Calculated properties

Within DFT-r2SCAN, hexagonal Zr4InC2Bi [No. 187] is found to have a mean atoms-in-molecules (AIM) basin volume for Zr of 14.6 Å3, a mean atoms-in-molecules (AIM) basin volume for In of 29.9 Å3, a mean atoms-in-molecules (AIM) basin volume for C of 15.3 Å3 and a mean atoms-in-molecules (AIM) basin volume for Bi of 30.0 Å3. Within DFT-r2SCAN, PdAu4In [C2/m] is found to have a mean atoms-in-molecules (AIM) basin volume for Pd of 16.2 Å3, a mean atoms-in-molecules (AIM) basin volume for Au of 18.5 Å3 and a mean atoms-in-molecules (AIM) basin volume for In of 14.9 Å3. Within DFT-r2SCAN, CeRh2O5 [Pnma] is found to have a mean atoms-in-molecules (AIM) basin volume for Ce of 15.1 Å3, a mean atoms-in-molecules (AIM) basin volume for Rh of 11.7 Å3 and a mean atoms-in-molecules (AIM) basin volume for O of 10.5 Å3. Within r2SCAN+rVV10, triclinic C24H26N2O2Si2 [No. 2] is found to have a mean atoms-in-molecules (AIM) basin volume for N of 16.0 Å3, a mean atoms-in-molecules (AIM) basin volume for H of 7.0 Å3, a mean atoms-in-molecules (AIM) basin volume for Si of 4.5 Å3, a mean atoms-in-molecules (AIM) basin volume for C of 12.4 Å3 and a mean atoms-in-molecules (AIM) basin volume for O of 15.5 Å3.